## Ru₂B₃ (P6₃/mmc, #194)
r2SCAN+SOC results
remark: The undoped crystal's own electrons and holes change the coefficient by 10 μV/K or more up to 10²¹ per cm³ at 300 K, up to 10²¹ at 600 K and up to 10²¹ at 900 K, and the second set's often at heavier doping and lower temperature too. Those values hang on the overlap, and on giving electrons and holes the same relaxation time. r2SCAN can close a real gap
undoped conductivity over relaxation time (a, 300 K): 550 ×10¹⁸ per Ω m s
undoped conductivity over relaxation time (a, 600 K): 550 ×10¹⁸ per Ω m s
undoped conductivity over relaxation time (a, 900 K): 550 ×10¹⁸ per Ω m s
undoped conductivity over relaxation time (c, 300 K): 370 ×10¹⁸ per Ω m s
undoped conductivity over relaxation time (c, 600 K): 370 ×10¹⁸ per Ω m s
undoped conductivity over relaxation time (c, 900 K): 380 ×10¹⁸ per Ω m s

## BaAu₂Te₂ (I4₁/amd, #141)
r2SCAN+SOC results
undoped conductivity over relaxation time (a, 600 K): 4e-05 ×10¹⁸ per Ω m s
undoped conductivity over relaxation time (a, 900 K): 0.0040 ×10¹⁸ per Ω m s
undoped conductivity over relaxation time (c, 600 K): 5.7e-05 ×10¹⁸ per Ω m s
undoped conductivity over relaxation time (c, 900 K): 0.0055 ×10¹⁸ per Ω m s

## ordered Ba₁.₅Sr₀.₅Ge (Ibam, #72)
r2SCAN+SOC results
remark: The undoped crystal's own electrons and holes change the coefficient by 10 μV/K or more up to 10¹⁹ per cm³ at 300 K, up to 10¹⁹ at 600 K and up to 10²⁰ at 900 K, and the second set's often at heavier doping and lower temperature too. Those values, of which some even have their sign reversed, hang on the gap, and on giving electrons and holes the same relaxation time. r2SCAN usually makes a gap too narrow. HSE06 gives these bands a gap of 0.24 eV
undoped conductivity over relaxation time (c, 300 K): 0.24 ×10¹⁸ per Ω m s
undoped conductivity over relaxation time (c, 600 K): 1.4 ×10¹⁸ per Ω m s
undoped conductivity over relaxation time (c, 900 K): 3.3 ×10¹⁸ per Ω m s

## TiMo₂Se₄S₂ (P3m1, #156)
r2SCAN+SOC results
remark: The undoped crystal's own electrons and holes change the coefficient by 10 μV/K or more up to 10²⁰ per cm³ at 300 K, up to 10²⁰ at 600 K and up to 10²¹ at 900 K, and the second set's often at heavier doping and lower temperature too. Those values, of which some even have their sign reversed, hang on the overlap, and on giving electrons and holes the same relaxation time. r2SCAN can close a real gap. HSE06 gives these bands a gap of 0.05 eV
undoped conductivity over relaxation time (300 K): 8.8 ×10¹⁸ per Ω m s
undoped conductivity over relaxation time (600 K): 12 ×10¹⁸ per Ω m s
undoped conductivity over relaxation time (900 K): 17 ×10¹⁸ per Ω m s

## ordered Sn₀.₅Si₀.₅Se₂ (P4̄2c, #112)
HSE06+SOC results
undoped conductivity over relaxation time (900 K): 0.0064 ×10¹⁸ per Ω m s

## ZrNiGe (Pnma)
r2SCAN+SOC results
remark: The undoped crystal's own electrons and holes change the coefficient by 10 μV/K or more up to 10²¹ per cm³ at 300 K, up to 10²¹ at 600 K and up to 10²¹ at 900 K, and the second set's often at heavier doping and lower temperature too. Those values, of which some even have their sign reversed, hang on the overlap, and on giving electrons and holes the same relaxation time. HSE06 gives these bands no gap
undoped conductivity over relaxation time (c, 300 K): 29 ×10¹⁸ per Ω m s
undoped conductivity over relaxation time (c, 600 K): 35 ×10¹⁸ per Ω m s
undoped conductivity over relaxation time (c, 900 K): 45 ×10¹⁸ per Ω m s

## BaYCuTeSe₂ (Cmcm, #63)
r2SCAN+SOC results
remark: The undoped crystal's own electrons and holes change the coefficient by 10 μV/K or more up to 10¹⁸ per cm³ at 900 K, and the second set's often at heavier doping and lower temperature too. Those values hang on the gap, and on giving electrons and holes the same relaxation time. r2SCAN usually makes a gap too narrow. HSE06 gives these bands a gap of 1.32 eV
undoped conductivity over relaxation time (600 K): 0.00060 ×10¹⁸ per Ω m s
undoped conductivity over relaxation time (900 K): 0.021 ×10¹⁸ per Ω m s

## AgGeSiP3 (Cm)
r2SCAN+SOC results
remark: The undoped crystal's own electrons and holes change the coefficient by 10 μV/K or more up to 10²⁰ per cm³ at 300 K, up to 10²⁰ at 600 K and up to 10²⁰ at 900 K, and the second set's often at heavier doping and lower temperature too. Those values, of which some even have their sign reversed, hang on the overlap, and on giving electrons and holes the same relaxation time. r2SCAN can close a real gap. HSE06 gives these bands a gap of 0.31 eV
undoped conductivity over relaxation time (best conducting, 300 K): 11 ×10¹⁸ per Ω m s
undoped conductivity over relaxation time (best conducting, 600 K): 22 ×10¹⁸ per Ω m s
undoped conductivity over relaxation time (best conducting, 900 K): 38 ×10¹⁸ per Ω m s
undoped conductivity over relaxation time (second, 300 K): 2.8 ×10¹⁸ per Ω m s
undoped conductivity over relaxation time (second, 600 K): 4.3 ×10¹⁸ per Ω m s
undoped conductivity over relaxation time (second, 900 K): 5.9 ×10¹⁸ per Ω m s

## SrCaP2 (P-62m)
r2SCAN+SOC results
remark: The undoped crystal's own electrons and holes change the coefficient by 10 μV/K or more up to 10¹⁹ per cm³ at 900 K, and the second set's often at heavier doping and lower temperature too. Those values hang on the gap, and on giving electrons and holes the same relaxation time. r2SCAN usually makes a gap too narrow. HSE06 gives these bands a gap of 1.11 eV
undoped conductivity over relaxation time (a, 600 K): 0.0025 ×10¹⁸ per Ω m s
undoped conductivity over relaxation time (a, 900 K): 0.054 ×10¹⁸ per Ω m s
undoped conductivity over relaxation time (c, 600 K): 0.013 ×10¹⁸ per Ω m s
undoped conductivity over relaxation time (c, 900 K): 0.29 ×10¹⁸ per Ω m s

## Ag2CuTaTe4 (P-42m)
HSE06+SOC results
undoped conductivity over relaxation time (900 K): 0.00033 ×10¹⁸ per Ω m s

## Ag₂InGaO₄ (P3̄m1, #164)
r2SCAN+SOC results
remark: The undoped crystal's own electrons and holes change the coefficient by 10 μV/K or more up to 10¹⁸ per cm³ at 600 K and up to 10¹⁹ at 900 K, and the second set's often at heavier doping and lower temperature too. Those values, of which some even have their sign reversed, hang on the gap, and on giving electrons and holes the same relaxation time. r2SCAN usually makes a gap too narrow. HSE06 gives these bands a gap of 1.74 eV
undoped conductivity over relaxation time (600 K): 0.0046 ×10¹⁸ per Ω m s
undoped conductivity over relaxation time (900 K): 0.11 ×10¹⁸ per Ω m s

## Sn3SeS2 (P-3m1)
HSE06+SOC results
undoped conductivity over relaxation time (a, 300 K): 0.51 ×10¹⁸ per Ω m s
undoped conductivity over relaxation time (a, 600 K): 4.7 ×10¹⁸ per Ω m s
undoped conductivity over relaxation time (a, 900 K): 11 ×10¹⁸ per Ω m s
undoped conductivity over relaxation time (c, 600 K): 4.7 ×10¹⁸ per Ω m s
undoped conductivity over relaxation time (c, 900 K): 11 ×10¹⁸ per Ω m s

## AgCu₂SbSe₄ (I4̄2m, #121)
r2SCAN+SOC results
remark: The undoped crystal's own electrons and holes change the coefficient by 10 μV/K or more up to 10²⁰ per cm³ at 300 K, up to 10²⁰ at 600 K and up to 10²¹ at 900 K, and the second set's often at heavier doping and lower temperature too. Those values, of which some even have their sign reversed, hang on the overlap, and on giving electrons and holes the same relaxation time. r2SCAN can close a real gap
undoped conductivity over relaxation time (300 K): 3.9 ×10¹⁸ per Ω m s
undoped conductivity over relaxation time (600 K): 7.6 ×10¹⁸ per Ω m s
undoped conductivity over relaxation time (900 K): 13 ×10¹⁸ per Ω m s

## CuCdGaS₃ (Cm, #8)
HSE06+SOC results
undoped conductivity over relaxation time (best conducting, 900 K): 0.0015 ×10¹⁸ per Ω m s
undoped conductivity over relaxation time (second, 900 K): 0.00095 ×10¹⁸ per Ω m s
undoped conductivity over relaxation time (third, 900 K): 0.00079 ×10¹⁸ per Ω m s

## silver copper sulfide (Cmcm, #63)
HSE06+SOC results
undoped conductivity over relaxation time (600 K): 0.00022 ×10¹⁸ per Ω m s
undoped conductivity over relaxation time (900 K): 0.013 ×10¹⁸ per Ω m s

## Ru₂Ge₃ (Pbcn, #60)
r2SCAN+SOC results
remark: The undoped crystal's own electrons and holes change the coefficient by 10 μV/K or more up to 10¹⁸ per cm³ at 600 K and up to 10¹⁹ at 900 K, and the second set's often at heavier doping and lower temperature too. Those values hang on the gap, and on giving electrons and holes the same relaxation time. In the DFT code and without spin-orbit coupling, HSE06 gives these bands a gap of 0.87 eV
undoped conductivity over relaxation time (a, 300 K): 7.5e-05 ×10¹⁸ per Ω m s
undoped conductivity over relaxation time (a, 600 K): 0.033 ×10¹⁸ per Ω m s
undoped conductivity over relaxation time (a, 900 K): 0.28 ×10¹⁸ per Ω m s
undoped conductivity over relaxation time (b, 300 K): 0.00016 ×10¹⁸ per Ω m s
undoped conductivity over relaxation time (b, 600 K): 0.071 ×10¹⁸ per Ω m s
undoped conductivity over relaxation time (b, 900 K): 0.61 ×10¹⁸ per Ω m s

## Cu₂ZnSiTeSe₃ (Cm, #8)
r2SCAN+SOC results
remark: The undoped crystal's own electrons and holes change the coefficient by 10 μV/K or more up to 10¹⁸ per cm³ at 600 K and up to 10¹⁹ at 900 K, and the second set's often at heavier doping and lower temperature too. Those values, of which some even have their sign reversed, hang on the gap, and on giving electrons and holes the same relaxation time. r2SCAN usually makes a gap too narrow. HSE06 gives these bands a gap of 1.27 eV
undoped conductivity over relaxation time (best conducting, 600 K): 0.011 ×10¹⁸ per Ω m s
undoped conductivity over relaxation time (best conducting, 900 K): 0.18 ×10¹⁸ per Ω m s
undoped conductivity over relaxation time (second, 600 K): 0.0068 ×10¹⁸ per Ω m s
undoped conductivity over relaxation time (second, 900 K): 0.11 ×10¹⁸ per Ω m s
undoped conductivity over relaxation time (third, 600 K): 0.0056 ×10¹⁸ per Ω m s
undoped conductivity over relaxation time (third, 900 K): 0.090 ×10¹⁸ per Ω m s

## Ba₄O₃ (P4̄3m, #215)
HSE06+SOC results
undoped conductivity over relaxation time (300 K): 0.0011 ×10¹⁸ per Ω m s
undoped conductivity over relaxation time (600 K): 0.22 ×10¹⁸ per Ω m s
undoped conductivity over relaxation time (900 K): 1.6 ×10¹⁸ per Ω m s

## Mg₂HgTe₃ (Cc, #9)
HSE06+SOC results
undoped conductivity over relaxation time (best conducting, 900 K): 6.8e-05 ×10¹⁸ per Ω m s
undoped conductivity over relaxation time (second, 900 K): 5.9e-05 ×10¹⁸ per Ω m s
undoped conductivity over relaxation time (third, 900 K): 5.7e-05 ×10¹⁸ per Ω m s

## cobalt diphosphide (P2₁/c, #14)
r2SCAN+SOC results
remark: The undoped crystal's own electrons and holes change the coefficient by 10 μV/K or more up to 10¹⁹ per cm³ at 600 K and up to 10²⁰ at 900 K, and the second set's often at heavier doping and lower temperature too. Those values hang on the gap, and on giving electrons and holes the same relaxation time. r2SCAN usually makes a gap too narrow. HSE06 gives these bands a gap of 0.77 eV
undoped conductivity over relaxation time (third, 300 K): 4.9e-05 ×10¹⁸ per Ω m s
undoped conductivity over relaxation time (third, 600 K): 0.038 ×10¹⁸ per Ω m s
undoped conductivity over relaxation time (third, 900 K): 0.47 ×10¹⁸ per Ω m s

## Ca₂PtO₄ (Pbam, #55)
r2SCAN+SOC results
remark: The undoped crystal's own electrons and holes change the coefficient by 10 μV/K or more up to 10¹⁸ per cm³ at 900 K, and the second set's often at heavier doping and lower temperature too. Those values hang on the gap, and on giving electrons and holes the same relaxation time. r2SCAN usually makes a gap too narrow. HSE06 gives these bands a gap of 2.85 eV
undoped conductivity over relaxation time (a, 900 K): 0.0017 ×10¹⁸ per Ω m s
undoped conductivity over relaxation time (b, 900 K): 0.0013 ×10¹⁸ per Ω m s
undoped conductivity over relaxation time (c, 900 K): 0.0031 ×10¹⁸ per Ω m s

## Ag₂HgSnSe₂S₂ (Fmm2, #42)
r2SCAN+SOC results
remark: The undoped crystal's own electrons and holes change the coefficient by 10 μV/K or more up to 10¹⁹ per cm³ at 300 K, up to 10²⁰ at 600 K and up to 10²⁰ at 900 K, and the second set's often at heavier doping and lower temperature too. Those values, of which some even have their sign reversed, hang on the gap, and on giving electrons and holes the same relaxation time. r2SCAN usually makes a gap too narrow. HSE06 gives these bands a gap of 0.59 eV
undoped conductivity over relaxation time (a, 300 K): 0.46 ×10¹⁸ per Ω m s
undoped conductivity over relaxation time (a, 600 K): 1.6 ×10¹⁸ per Ω m s
undoped conductivity over relaxation time (a, 900 K): 3.2 ×10¹⁸ per Ω m s
undoped conductivity over relaxation time (b, 300 K): 0.30 ×10¹⁸ per Ω m s
undoped conductivity over relaxation time (b, 600 K): 1.2 ×10¹⁸ per Ω m s
undoped conductivity over relaxation time (b, 900 K): 2.6 ×10¹⁸ per Ω m s

## chalcopyrite zinc silicon arsenide
HSE06+SOC results
undoped conductivity over relaxation time (900 K): 0.00019 ×10¹⁸ per Ω m s

## RhSiTe (P2₁/c, #14)
HSE06+SOC results
undoped conductivity over relaxation time (best conducting, 600 K): 0.0012 ×10¹⁸ per Ω m s
undoped conductivity over relaxation time (best conducting, 900 K): 0.055 ×10¹⁸ per Ω m s
undoped conductivity over relaxation time (second, 600 K): 0.00098 ×10¹⁸ per Ω m s
undoped conductivity over relaxation time (second, 900 K): 0.047 ×10¹⁸ per Ω m s
undoped conductivity over relaxation time (third, 600 K): 0.00065 ×10¹⁸ per Ω m s
undoped conductivity over relaxation time (third, 900 K): 0.032 ×10¹⁸ per Ω m s

## SrAg2GeSe2S2 (C2)
HSE06+SOC results
undoped conductivity over relaxation time (600 K): 6.4e-05 ×10¹⁸ per Ω m s
undoped conductivity over relaxation time (900 K): 0.0041 ×10¹⁸ per Ω m s

## BaYAgSe3 (Cmcm)
HSE06+SOC results
undoped conductivity over relaxation time (a, 900 K): 2.9e-05 ×10¹⁸ per Ω m s
undoped conductivity over relaxation time (b, 900 K): 1.4e-05 ×10¹⁸ per Ω m s
undoped conductivity over relaxation time (c, 900 K): 1.5e-05 ×10¹⁸ per Ω m s

## Ag₂HgGeTeS₃ (Cm, #8)
r2SCAN+SOC results
remark: The undoped crystal's own electrons and holes change the coefficient by 10 μV/K or more up to 10¹⁸ per cm³ at 300 K, up to 10¹⁹ at 600 K and up to 10²⁰ at 900 K, and the second set's often at heavier doping and lower temperature too. Those values, of which some even have their sign reversed, hang on the gap, and on giving electrons and holes the same relaxation time. r2SCAN usually makes a gap too narrow. HSE06 gives these bands a gap of 0.80 eV
undoped conductivity over relaxation time (third, 300 K): 0.0091 ×10¹⁸ per Ω m s
undoped conductivity over relaxation time (third, 600 K): 0.31 ×10¹⁸ per Ω m s
undoped conductivity over relaxation time (third, 900 K): 1.1 ×10¹⁸ per Ω m s

## La₃BO₃N₂ (Pnma, #62)
r2SCAN+SOC results
undoped conductivity over relaxation time (900 K): 0.00059 ×10¹⁸ per Ω m s

## Ba₃P₄ (Fdd2, #43)
r2SCAN+SOC results
remark: The undoped crystal's own electrons and holes change the coefficient by 10 μV/K or more up to 10¹⁸ per cm³ at 600 K and up to 10¹⁹ at 900 K, and the second set's often at heavier doping and lower temperature too. Those values, of which some even have their sign reversed, hang on the gap, and on giving electrons and holes the same relaxation time. r2SCAN usually makes a gap too narrow. HSE06 gives these bands a gap of 1.09 eV
undoped conductivity over relaxation time (c, 300 K): 2.5e-06 ×10¹⁸ per Ω m s
undoped conductivity over relaxation time (c, 600 K): 0.0056 ×10¹⁸ per Ω m s
undoped conductivity over relaxation time (c, 900 K): 0.11 ×10¹⁸ per Ω m s

## Ca₂CuZn₂P₃ (P6₃/mmc, #194)
r2SCAN+SOC results
remark: The undoped crystal's own electrons and holes change the coefficient by 10 μV/K or more up to 10¹⁹ per cm³ at 600 K and up to 10¹⁹ at 900 K, and the second set's often at heavier doping and lower temperature too. Those values hang on the gap, and on giving electrons and holes the same relaxation time. r2SCAN usually makes a gap too narrow. HSE06 gives these bands a gap of 0.88 eV
undoped conductivity over relaxation time (300 K): 0.00093 ×10¹⁸ per Ω m s
undoped conductivity over relaxation time (600 K): 0.18 ×10¹⁸ per Ω m s
undoped conductivity over relaxation time (900 K): 1.3 ×10¹⁸ per Ω m s

## HgBeTe₂ (Cm, #8)
HSE06+SOC results
undoped conductivity over relaxation time (best conducting, 900 K): 0.0015 ×10¹⁸ per Ω m s
undoped conductivity over relaxation time (second, 900 K): 0.0014 ×10¹⁸ per Ω m s
undoped conductivity over relaxation time (third, 900 K): 0.00036 ×10¹⁸ per Ω m s

## Cu₂CdO₄ (I4₁/a, #88)
HSE06+SOC results
undoped conductivity over relaxation time (a, 900 K): 0.00020 ×10¹⁸ per Ω m s
undoped conductivity over relaxation time (c, 900 K): 0.00013 ×10¹⁸ per Ω m s